HSE gives Fe₂GeO₄ [I4₁/a, tetragonal] a calculated lowest direct bandgap of 2.15 eV. Measurements on Fe2GeO4 (spinel, Fd-3m) find an optical gap of 2.3 eV (single crystal, approximate, optical absorption edge).
r²SCAN gives BaPb(CO₃)₂ [C2/c, monoclinic] an electron DOS effective mass of 3.2 mₑ, a 300 K effective density of conduction-band states NC of 1.4e+20 cm⁻³, a gap to the next-higher conduction band of 0.12 eV, a mh of 3.2 mₑ, a density-of-states mass md* for holes of 7.8 mₑ and a VB effective density of states at 300 K of 5.5e+20 cm⁻³.
r2SCAN with spin–orbit coupling gives NASICON-type Na₄Fe₂(PO₄)₃ a local orbital moment on Fe for spin quantisation along the c axis of 0.006 μ_B and a Fe orbital moment for magnetization along the a axis of 0.044 μ_B.
r²SCAN predicts that V₂Ni₂Ga [Cmmm, orthorhombic] has a K0 of 167 GPa.
r²SCAN gives LaSc₄Ga₅ [P4/mmm, tetragonal] a plasma frequency ωp of 3.28 eV, an rms electron group velocity at EF of 4.46 ×10⁵ m/s, a ρλ of 22.4 ×10⁻¹⁶ Ω m², a minimum plasma frequency of 1.68 eV, a Drude plasma energy (maximum over directions) of 3.84 eV and a ρ × λ (best axis) of 16.5 ×10⁻¹⁶ Ω m².
SevenNet-0 (machine-learned potential) gives VNi5As [P4/mmm] a lowest optical-branch frequency at the BZ center (negative for an imaginary mode) of 123.6 cm⁻¹.
r2SCAN shifted to the HSE06 gap predicts that AgScCr₂O₈·2H₂O [P-1, triclinic] has a RI at 589 nm (34° from the c axis) of 2.17, a refractive index (589 nm, nearly ⊥ bc plane) of 2.21 and an index of refraction at 13° to the b-axis for a wavelength of 589 nm of 2.29.
r²SCAN predicts that Hf₂FeSb [P2₁/m, monoclinic] has a d ln M/d ln V of 1.67 and a bulk modulus of 119 GPa.
r²SCAN gives Pb₂Se₃ [C2/c, monoclinic] (remark: doubtful: it relaxed to a cell whose proportions differ from the given one's by over 8%) a volume of 29.0 Å3/atom.
HSE06 with spin–orbit coupling gives electron transport in monoclinic Nb₁₂WO₃₃ a thermoelectric power (TEP) at 600 K with doping of 1e+18 per cubic centimetre of -583 μV/K, a thermoelectric power (TEP) at 600 K with doping of 1e+19 per cubic centimetre of -386 μV/K, a thermoelectric power (TEP) at 600 K with doping of 1e+20 per cubic centimetre of -194 μV/K and a thermoelectric power (TEP) at 600 K with doping of 1e+21 per cubic centimetre of -56 μV/K.
HSE predicts that CsCuCdF₆ [Imma, orthorhombic] has a calculated lowest direct bandgap of 3.12 eV.
HSE predicts that HfCrAl [Amm2, orthorhombic] has a calculated bandgap of 0.00 eV.
r2SCAN+rVV10 gives C₁₄H₁₉N₃O₃ [P2₁, monoclinic] a formation energy relative to the convex hull of 123 meV atom⁻¹, a cohesion energy of 4.77 eV/atom and a density ρ of 1.31 g/cc.
r²SCAN gives PrAuSn [P6₃/mmc, hexagonal] an abs. cross section per particle volume (small sphere in water, 400–700 nm) of 18 μm²/μm³ and an abs. cross section per particle volume (small sphere in water, 700–1350 nm) of 5.3 μm²/μm³.
DD-RSH-CAM with spin-orbit coupling gives Li₃Cu₂Al₅S₁₀ [I-42d, tetragonal] a calculated minimum direct energy gap less the fundamental gap with the dielectric-dependent range-separated hybrid DD-RSH-CAM of 0.07 eV.
r2SCAN+rVV10 predicts that C₂₀H₁₀La₂O₁₈ [P-1, triclinic] has a formation energy relative to the convex hull of 135 meV atom⁻¹, a cohesion energy of 5.79 eV/atom and a density ρ of 2.52 g/cc.
r2SCAN+rVV10 with HSE06 band edges gives Mg on Y's site in Ba2YGaTe5 [Cmc21] a (0/-) acceptor level above the valence band of 0.24 eV and a (0/-) acceptor level below the conduction band of 0.84 eV.
HSE06 with spin–orbit coupling predicts that stannite Ag₂CdSnSe₄ has an intrinsic conductivity per unit relaxation time (σ/τ) at T = 600 K of 0.0052 ×10¹⁸ per Ω m s and an intrinsic conductivity per unit relaxation time (σ/τ) at T = 900 K of 0.087 ×10¹⁸ per Ω m s.
r2SCAN shifted to the HSE06 gap predicts that rhombohedral Zn₂GeO₄ has a n(E ⊥ c) at 589 nm of 1.77 and an index of refraction along c at a wavelength of 589 nm of 1.79. In experiments on it, the refractive index is 1.769 (hexagonal, at 589 nm, in the basal plane) and the refractive index is 1.802 (hexagonal, at 589 nm, along c).
r²SCAN gives BaYPt₂Zn₂ [P-3m1, trigonal] a width of the hyperbolic region of 0.00 eV and an average imaginary part of the interband relative permittivity (800–2500 nm) of 24.
r²SCAN gives YScCS [R3m, rhombohedral] an Y-site Vzz of 0.90 ×10²¹ V/m², a η of the EFG at Y of 0.00, a Sc-site Vzz of 0.45 ×10²¹ V/m², a η of the EFG at Sc of 0.00, an absolute value of the nuclear quadrupole coupling constant of scandium of 2.38 MHz and a highest zero-field quadrupole resonance frequency of the Sc nuclei of 0.511 MHz.
PET-OMAD-S (machine-learned potential) gives MgYCuAsP [P3m1] (1 + 1 superlattice) a K0 of 84 GPa.
GW (G₀W₀@HSE06) predicts that CuHg2GaS4 [I-4] has a QP weight at the VBM of 0.74 and a QP weight at the CBM of 0.79.
r²SCAN gives BaMgAu [P4/nmm, tetragonal] (remark: metallic, and in good metals electrons carry most of the heat) a κe (Wiedemann–Franz, 300 K) of 24 W/(m K), a B/G of 2.06, a vl of 2.16 km s⁻¹, a transverse speed of sound of 1.17 km s⁻¹, an average sound velocity of 1.31 km s⁻¹, a ΘD of 125 K and a κph,min of 0.26 W/(m K).
HSE predicts that Cs3Ta(O2)4 [I-42m] has an electronic part of the relative permittivity (εel) of 2.67, an index of refraction (n) of 1.63, an optical birefringence of 0.020, a reflectivity below the band gap of 0.058 and an αe of 19.5 Å³ per formula unit.
vdW-DF-cx predicts that AuSi₂P₃ [Imm2, orthorhombic] has a volume of 19.5 Å3/atom.
HSE predicts that ZnMoF₆ [C2/m, monoclinic] has a calculated lowest direct bandgap of 2.25 eV.
r2SCAN+U predicts that KTl4Np3O12 [I4/mmm] has a maximum integrated spin magnetization within an atomic sphere of 0.89 μ_B, a splitting between spin-up and spin-down bands averaged over the top 1 eV of filled states of 0.024 eV, a mean spin splitting ⟨ΔEs⟩ of the empty bands (lowest 1 eV) of 0.018 eV and a stabilization energy of the best altermagnetic state over the best competing magnetic state of 0.0 meV per magnetic atom.
r2SCAN+D3(BJ)-ATM predicts that Be₂Zn₂SeS₃ [Cm, monoclinic] (remark: doubtful: it includes the strain energy of another functional's geometry) has a ΔH_mix relative to BeZnSe₂ (Cm) and BeZnS₂ (Cm) of 5.143 meV atom⁻¹.
r2SCAN+rVV10 gives C₈H₇CoNO₅ [P-1, triclinic] a C11 of 57.8 GPa, a C12 of 30.2 GPa, a C13 of 26.6 GPa, a C22 of 30.5 GPa, a C23 of 25.5 GPa and a C33 of 117 GPa.
r²SCAN predicts that LaCuAu [P-6m2, hexagonal] has a D(EF) with spin-orbit interaction of 0.63 per eV per atom.
HSE12s predicts that Pd4FeNi4 [I4/mmm] has a calculated bandgap of 0.00 eV.